DFT results

| Compound | Space group | Method | Result |
|---|---|---|---|
| hexagonal InI3O9 | P6_3 | MACE-MPA-0 (machine-learned potential) | volume of the unit cell 440.2 Å³; number of formula units Z 2 |
| monoclinic Cu2AgSbTe4 | C2/m | MS0 | volume of the unit cell 395.4 Å³; number of formula units Z 2 |
| AgAuTe2 | C2/m | r²SCAN+rVV10 | volume of the unit cell 199.4 Å³; number of atoms in the cell 8 |
| tetragonal Hf-In-Ga compound HfInGa2 | I4/mmm | r2SCAN | volume of the unit cell (16 atoms) 298.7 Å³ |
| Ba2Y2Zn8O13 | Cm | r2SCAN | volume of the unit cell (Z = 2) 711.0 Å³; volume per atom 14.22 Å³ |
| tetragonal Hf-V-Co compound Hf3VCo4 | P4/mmm | MACE-MPA-0 (machine-learned potential) | volume of the unit cell 117.0 Å³; number of formula units Z 1; volume per atom 14.63 Å³ |
| Au4Ag3 | I4/mmm | HSE06 | volume of the unit cell 246.5 Å³; number of atoms in the cell 14 |
| monoclinic ThI2Cl2 | C2/m | r²SCAN+rVV10 | volume of the unit cell (Z = 4) 756.4 Å³ |
| orthorhombic Cs2Zn3SnP4 (cesium zinc tin phosphide) | Ibam | r2SCAN | volume of the unit cell 1024 Å³; number of formula units Z 4 |
| tetragonal Ti-Pd compound Ti3Pd2 | I4/mmm | r2SCAN | volume of the unit cell (10 atoms) 157.9 Å³; volume per atom 15.79 Å³ |
| orthorhombic NbZr2TiN2 (niobium zirconium titanium nitride) | Amm2 | PBEsol | volume of the unit cell (12 atoms) 170.1 Å³ |
| trigonal KCaSbCl6 | P312 | PBEsol | volume of the unit cell 279.8 Å³; number of formula units Z 1 |
| tetragonal La10Al2N5 (lanthanum aluminum nitride) | P4/mmm | PBEsol | volume of the unit cell 399.0 Å³; number of atoms in the cell 17; volume per atom 23.47 Å³ |
| hexagonal Mo3Ga2N2 (molybdenum gallium nitride) | P-6m2 | r2SCAN | volume of the unit cell (7 atoms) 88.13 Å³ |
| hexagonal V-Ru compound VRu7 | P-6m2 | r2SCAN | volume of the unit cell 107.5 Å³; number of atoms in the cell 8; volume per atom 13.44 Å³ |
| rhombohedral InGaZnO4 (indium gallium zinc oxide) | R3m | r2SCAN | volume of the unit cell (hexagonal axes) 246.2 Å³; number of formula units Z 3; volume per atom 11.72 Å³ |
| Al2In3Ga3N8 | P3m1 | r2SCAN | volume of the unit cell (16 atoms) 202.5 Å³ |
| Sn2Ge3C7 | P3m1 | rSCAN | volume of the unit cell (Z = 1) 154.8 Å³ |
| tetragonal LiCl (lithium chloride) | I4/mmm | r²SCAN+D4 | volume of the unit cell 159.6 Å³; number of formula units Z 4; volume per atom 19.95 Å³ |
| (NH4)8(TeBr5Cl)(TeBr6)3 | P4mm | HSE06+D3 | volume of the unit cell (Z = 1) 1179 Å³ |
| TiAg7 | Fm-3m | r2SCAN | volume of the unit cell 560.3 Å³; number of atoms in the cell 32 |
| tetragonal Rh-Pb compound RhPb2 | I4/mcm | HISS | volume of the unit cell (Z = 4) 258.1 Å³; volume per atom 21.51 Å³ |
| In9Al2GaTe3Se9 | P31m | MACE-MPA-0+D3(BJ) (machine-learned potential) | volume of the unit cell (24 atoms) 728.1 Å³ |
| orthorhombic Ti3N2S3 | Cmcm | HSE06 | volume of the unit cell (Z = 4) 725.4 Å³ |